Calculated properties

crystal  space group  method  result
KSbS2  C2/c  LDA  volume of the conventional unit cell 430.0 Å³; number of atoms in the cell 16
PdCoP  P4/nmm, no. 129  r2SCAN+rVV10  volume of the conventional unit cell (Z = 2) 73.77 Å³; volume per atom 12.29 Å³
ordered SrZr0.5Ti0.5O3  I4/m, no. 87  rigid-ion Morse (force field)  volume of the conventional unit cell (20 atoms) 262.0 Å³
Zr3Cu4Al2  C2/m  r²SCAN  volume of the conventional unit cell 296.1 Å³; number of atoms in the cell 18; volume per atom 16.45 Å³
ZnGeAs2  R3m, no. 160  PET-MAD-S 1.6 (machine-learned potential)  volume of the conventional unit cell (hexagonal axes) 273.7 Å³; number of formula units Z 3
Cd2TaTi  P4/mmm, no. 123  HISS  volume of the conventional unit cell (Z = 1) 75.16 Å³
AlGaTe2  P-6m2, no. 187  rev-vdW-DF2  volume of the conventional unit cell 248.2 Å³; number of formula units Z 2; volume per atom 31.03 Å³
GeSiN2O  Cm, no. 8  CHGNet 0.3.0+D3(BJ) (machine-learned potential)  volume of the conventional unit cell (20 atoms) 251.4 Å³; volume per atom 12.57 Å³
NbFeNiIn  Imm2  r2SCAN+rVV10  volume of the conventional unit cell 116.9 Å³; number of formula units Z 2
Dy2PS  R-3m, no. 166  r²SCAN  volume of the conventional unit cell (hexagonal axes, Z = 3) 262.2 Å³
Bi3GaSe2Te4  Imm2, no. 44  PET-MAD-S 1.6 (machine-learned potential)  volume of the conventional unit cell (Z = 2) 609.8 Å³
Na2CsBN2  I4/mmm, no. 139  WC  volume of the conventional unit cell 197.2 Å³; number of formula units Z 2; volume per atom 16.44 Å³
trirutile CoSb2O6  -  vdW-DF3-opt2  volume of the conventional unit cell (18 atoms) 207.0 Å³; volume per atom 11.50 Å³
Mo2WS5Te  P3m1, no. 156  r2SCAN+D3(BJ)  volume of the conventional unit cell 170.4 Å³; number of atoms in the cell 9
ordered ZrMo1.5W0.5O8  P1, no. 1  GGA-PBEsol  volume of the conventional unit cell 283.4 Å³; number of atoms in the cell 22
MoTiSi4C6  Pmm2, no. 25  HISS  volume of the conventional unit cell 131.7 Å³; number of formula units Z 1
NiCuTe2  P-3m1, no. 164  r²SCAN  volume of the conventional unit cell (Z = 1) 77.56 Å³
CSi5  P3m1, no. 156  GGA-PBEsol  volume of the conventional unit cell (6 atoms) 99.35 Å³; volume per atom 16.56 Å³
CdHgCa  P-6m2, no. 187  r²SCAN  volume of the conventional unit cell 76.11 Å³; number of atoms in the cell 3
Pt3ScB  P4mm, no. 99  r²SCAN  volume of the conventional unit cell (5 atoms) 75.05 Å³; volume per atom 15.01 Å³
AuYCa  F-43m, no. 216  r²SCAN  volume of the conventional unit cell (12 atoms) 351.2 Å³
Cu3Ca3P2Sb  P-62m, no. 189  PET-OMAD-S (machine-learned potential)  volume of the conventional unit cell 163.4 Å³; number of atoms in the cell 9; volume per atom 18.16 Å³
CdB2SiO6  R-3, no. 148  HSE  volume of the conventional unit cell (hexagonal axes) 274.4 Å³; number of formula units Z 3; volume per atom 9.147 Å³
Ni2LaB2  I4/mmm, no. 139  r²SCAN  volume of the conventional unit cell 134.6 Å³; number of formula units Z 2
SnLa2Li2Si2  Cmc2_1, no. 36  GGA-PBEsol  volume of the conventional unit cell 617.3 Å³; number of atoms in the cell 28
Al5In3N7P  P3m1, no. 156  GGA-PBEsol  volume of the conventional unit cell (Z = 1) 209.5 Å³; volume per atom 13.10 Å³
NbMoS4  Pm  rev-vdW-DF2  volume of the conventional unit cell (Z = 1) 110.0 Å³
AuWBa2O6  C2/m, no. 12  GGA-PBEsol  volume of the conventional unit cell 298.8 Å³; number of atoms in the cell 20; volume per atom 14.94 Å³
AlAg3B8  P6/mmm, no. 191  GGA-PBEsol  volume of the conventional unit cell (12 atoms) 117.4 Å³
ordered Na0.5Li0.5Cl  Fd-3m, no. 227  GGA-PBE  volume of the conventional unit cell 1281 Å³; number of atoms in the cell 64; volume per atom 20.01 Å³
wurtzite GaAs  P63mc  GFN1-xTB (tight binding)  volume of the conventional unit cell 96.30 Å³; number of formula units Z 2
BiZnCaF  P4/nmm, no. 129  r²SCAN  volume of the conventional unit cell (8 atoms) 166.7 Å³